{"formula": "tetragonal Bi2 Cu1 La1", "sg": "#129", "xc": "r2SCAN meta-GGA", "total spin moment [μB/formula unit]": 0.00}
{"formula": "cubic Mo1 O6 Re1", "sg": "#225", "xc": "r2SCAN meta-GGA", "net magnetic moment [μB/formula unit]": 0.00}
{"formula": "orthorhombic As1 Pd1 Tm1", "sg": "#62", "xc": "r2SCAN meta-GGA", "remark": "4f moments left out", "magnetic moment [μB per formula unit]": 0.00}
{"formula": "tetragonal O5 Ru1 W1", "sg": "#107", "xc": "vdW-DF-C09", "magnetic moment per formula unit [μB]": 0.05}
{"formula": "monoclinic Ca2 Cs2 Mo2 O12 Rb1 V1", "sg": "#15", "xc": "r2SCAN meta-GGA", "total spin moment [μB/formula unit]": 0.00}
{"formula": "rhombohedral Lu1 Ni2 O6 Ta1", "sg": "#146", "xc": "DFT (PBEsol)", "magnetic moment [μB/formula unit]": 0.00}
{"formula": "orthorhombic F2 Ni1 O6 V3", "sg": "#38", "xc": "PBE+U", "remark": "another spin order may be lower", "magnetic moment [μB/formula unit]": 5.00}
{"formula": "rock salt ytterbium phosphide", "xc": "r2SCAN meta-GGA", "magnetic moment per formula unit [μB]": 0.65}